Simulation summary

Q: What does r²SCAN+rVV10 shifted to the HSE06 gap give for C14H9BrO3S (P21)?
A: The long-wavelength index of refraction is 2.01, the electronic part of the relative permittivity (ε_el) is 4.03, the refractive index at a wavelength of 589 nm is 2.25, the zero-frequency electronic birefringence Δn(0) is 0.690, the birefringence at a wavelength of 589 nm is 1.148 and the photon energy at which the direct absorption coefficient reaches 1 μm⁻¹ is 2.75 eV.

Task: estimate the DFT (r2SCAN) result for SrAg2SnS4 (I222).
Answer: frequency of the most intense Raman mode 330 cm⁻¹, percent area of the most intense Raman band 53, scattering efficiency of the most intense Raman band 5600 ×10⁻⁹ per cm per sr, total Raman scattering efficiency 11000 ×10⁻⁹ per cm per sr and average electronic contribution to the dielectric constant 6.24

Q: What does DFT (r2SCAN) give for ZnRhNi (P-3m1)?
A: The magnetisation μ_0M is 0.34 T and the spin polarisation at the Fermi level is -52 %.

Q: What does DFT (r2SCAN) give for Ni2IrW (I4/mmm) (remark: doubtful: the average over energy may be far from the value at the Fermi level itself, and can even change the other way)?
A: The average DOS within approximately ±0.2 eV of the Fermi level is 0.776 states/eV per atom.

Task: estimate the PBEsol+DMFT at 600 K result for MnN2 (P-4m2) (double counting: following, bands: pbesol, kelvin: 600).
Answer: proportion of states on the magnetic ions at the poorer edge of the DMFT band gap, defined as 0 if the gap is absent or set by a broad band 0.00 % and site-averaged persistent magnetic moment μ_Mn in DMFT 0.20 μB

Task: estimate the DFT (r2SCAN) result for FeAsP (Pmn21) (temperature: 600 K).
Answer: median free path of the heat carriers 27 nm, κ-weighted median phonon speed 3.4 km s⁻¹ and median lifetime of heat-carrying phonons 7.7 ps

Task: estimate the PBEsol+U result for VGd2AsO8 (I-4m2) (superlattice with a 1 + 1 repeat).
Answer: average electron effective mass 1.94 m₀

Q: What does r²SCANh give for Cu12Sb4S13 (I-43m)?
A: The lattice constant a is 10.324 angstrom.
When Cu12Sb4S13 (I-43m) is measured, a = 10.327 Å (tetrahedrite).

Q: What does DFT (r2SCAN) give for BaPd4O8 (R-3m)?
A: The mean atomic volume is 16 Å³/atom.

Q: What does CHGNet 0.3.0 (machine-learned potential) give for Zn2Be2MgS5 (R3m) (R3m ordering, 40% unlike pairs)?
A: The mean atomic volume is 18 Å³/atom.

Task: estimate the r²SCAN+rVV10 and r²SCAN result for zinc aluminum telluride (ZnAl2Te4) (P-42m) (remark: signs depend on the cell's orientation).
Answer: piezoelectric stress constant (e14) 0.07 C/m2 and piezoelectric stress constant (e36) 0.07 C/m2

Q: What does DFT (r2SCAN) give for Sn2LaKO6 (I-42m)?
A: The lattice constant a is 5.671 angstrom, the unit-cell parameter c is 8.260 angstrom, the volumetric mass density is 6.393 g cm⁻³, the mean nearest-neighbour distance is 2.167 angstrom, the distance from oxygen to the closest atom in its first coordination shell is 2.060 angstrom and the longest O bond length in the first coordination shell is 2.065 angstrom.

Q: What does DFT (r2SCAN) give for Au2Y5Sb (I4/mcm)?
A: The density of electronic states at ε_F is 0.83 per eV per atom.

Q: What does DFT (r2SCAN) give for Mo2MgB2 (P4/mbm)?
A: The calculated E_gap is 0.0 eV.

Task: estimate the DFT (r2SCAN) result for RhAg3Zn4 (P4/mmm).
Answer: C11 154 GPa, C12 103 GPa, C13 115 GPa, C33 119 GPa, C44 70.0 GPa and C66 68.4 GPa

Q: What does r²SCAN with spin–orbit coupling give for Ga5AuTe8 (C2) (remark: The undoped crystal's own electrons and holes change the coefficient by 10 μV/K or more up to 10¹⁸ per cm³ at 300 K, up to 10¹⁹ at 600 K and up to 10²⁰ at 900 K, and the second set's often at heavier doping and lower temperature too. Those values, of which some even have their sign reversed, hang on the gap, and on giving electrons and holes the same relaxation time. r2SCAN usually makes a gap too narrow. HSE06 gives these bands a gap of 0.44 eV)?
A: The undoped electrical conductivity over relaxation time along the third principal axis at 300 K is 0.063 ×10¹⁸ per Ω m s, the undoped electrical conductivity over relaxation time along the third principal axis at 600 K is 0.68 ×10¹⁸ per Ω m s and the undoped electrical conductivity over relaxation time along the third principal axis at 900 K is 2.1 ×10¹⁸ per Ω m s.

Q: What does DFT (r2SCAN) give for Y2Pd6As3 (P-62m)?
A: The per-atom electron population of the occupied Y(4d) states is 2.0, the occupied Y 4d band center relative to the Fermi level is -3.05 eV, the per-atom electron population of the occupied Pd(4d) states is 9.2, the occupied Pd 4d band center relative to the Fermi level is -3.44 eV, the per-atom electron population of the occupied As(4s) states is 1.5 and the occupied As 4s band center relative to the Fermi level is -12.37 eV.

Q: What does DFT (r2SCAN) give for the (20-21) surface of HfTa2 (P63/mmc)?
A: The specific surface energy is 2.3 J m⁻².

Task: estimate the r²SCAN with HSE06 band edges result for a N monovacancy (VN) in Ho2Si4CN6 (P21/c) (4e site, x = 0.26, y = 0.53, z = 0.78, in the growth limit that most favours the defect) (remark: further charges may be stable).
Answer: E_form (E_F at midgap) 1.35 eV

Task: estimate the DFT (r2SCAN) result for RbGe3NbO9 (P-6c2).
Answer: electron Fröhlich coupling constant 4.07, conduction-band polaron binding energy 277 meV, Fröhlich polaron coupling constant for holes 7.26 and mean LO phonon frequency ω_LO 65 meV

Q: What does r²SCAN+rVV10 give for 1L-MoSi2N4 on a Nb (110) electrode?
A: The unrelaxed work of separation W_sep is 0.483 J m⁻², the contact work function is 4.66 eV and the shift of the vacuum level caused by the 2D overlayer is -1.07 eV.

Task: estimate the DFT (r2SCAN) result for Zn4RuLa2 (P4/nmm) (remark: metallic, and in good metals electrons carry most of the heat).
Answer: Pugh's ratio B/G 2.18, v_l 4.23 km s⁻¹, shear wave velocity 2.25 km s⁻¹, average speed of sound 2.52 km s⁻¹, Debye temperature (Θ_D) 277 K and minimum phonon thermal conductivity 0.66 W m-1 K-1

Q: What does r²SCAN+rVV10 give for GdLiNa2I6 (C2)?
A: The mean atomic volume is 36 Å³/atom.

Task: estimate the DFT (r2SCAN) result for the (010) surface of Ca8Al3 (P-1) (ending in half a plane of Ca2Al over Ca).
Answer: specific surface energy 0.8 J m⁻²

Task: estimate the DFT (r2SCAN) result for NbGa3/InGaP2 (001).
Answer: interface energy 0.74 J m⁻²

Q: What does DFT (r2SCAN) give for In4Ti2Hf3 (C2/m)?
A: The C46 is -10.1 GPa.

Q: What does PET-OMat-S (machine-learned potential) give for Co3IrNi (Cm)?
A: The mean atomic volume is 12 Å³/atom.

Task: estimate the DFT (r2SCAN) result for Cu2MgSr2 (P4/mbm).
Answer: EFG tensor eigenvalue V_zz for Sr -2.29 ×10²¹ V/m², asymmetry parameter of the electric field gradient at Sr 0.97, magnitude of the Sr quadrupole coupling constant 16.9 MHz, highest NQR transition frequency for Sr 2.59 MHz, EFG tensor eigenvalue V_zz for Mg 0.54 ×10²¹ V/m² and asymmetry parameter of the electric field gradient at Mg 0.00

Q: What does hybrid DFT (HSE06) give for Zn3PtBa (Pm-3m)?
A: The average DOS within approximately ±0.2 eV of the Fermi level is 0.309 states/eV per atom, the VRH shear modulus G is 26.07 GPa, the Hill-averaged Young's modulus is 69.10 GPa, the C11 is 179.8 GPa, the C12 is 8.93 GPa and the C44 is 8.30 GPa.

Q: What does DFT (r2SCAN) give for UNiCaS3 (Cmcm)?
A: The E_hull is 33 meV atom⁻¹, the atomization energy per atom is 5.21 eV per atom, the volumetric mass density is 5.91 g cm⁻³ and the SOC-corrected formation energy is -1.696 eV per atom.

Task: estimate the r²SCAN+U result for cobalt(II) aluminate (CoAl2O4) (P3m1).
Answer: valence-band hole effective mass within the ab plane 6.3 m₀

Task: estimate the r²SCAN+U result for Mn3Sr4O10 (Cmce).
Answer: magnetic moment 0.0 Bohr magnetons per atom